First-principles data

1. Ta4Mo3 (space group R-3m, rhombohedral), Ti on the Ta site (site 1 of 2), 1 in 16: PBEsol D(E) averaged from about 0.4 eV below to about 0.4 eV above EF 0.823 states/eV per atom